First-principles data

1. dinickel orthosilicate (space group #186), along: 0 0 1: r2SCAN+U theoretical tensile strength along c 36.3 GPa, critical tensile strain ε$_c$ at peak stress 16 %